{"formula": "TaRe2S2Se4", "sg": "P3m1", "xc": "rev-vdW-DF2", "unit cell volume (Z = 1) [Å³]": 181.3}
{"formula": "MoLiP2O7", "sg": "P2_1", "xc": "r²SCAN+U", "unit cell volume (Z = 2) [Å³]": 277.4}
{"formula": "In2CaSi2", "sg": "P-3m1", "xc": "PBEsol", "unit cell volume (Z = 1) [Å³]": 118.4}
{"formula": "B3 HfN", "xc": "PBEsol", "unit cell volume (Z = 4) [Å³]": 114.8}
{"formula": "Zr2HfCN2", "sg": "Imm2", "xc": "PBE", "unit cell volume [Å³]": 147.7, "number of formula units Z": 2}
{"formula": "Ba2Zn4Al2SiGe", "sg": "Amm2", "xc": "HSE06", "unit cell volume [Å³]": 439.7, "number of atoms in the cell": 20, "volume per atom [Å³]": 21.99}
{"formula": "Na2MoO4", "sg": "Fd-3m", "xc": "r²SCAN+rVV10", "unit cell volume [Å³]": 732.9, "number of formula units Z": 8, "volume per atom [Å³]": 13.09}
{"formula": "cubic TiPbO3", "sg": "Pm-3m", "xc": "PET-MAD-S 1.6 (machine-learned potential)", "unit cell volume (Z = 1) [Å³]": 60.89}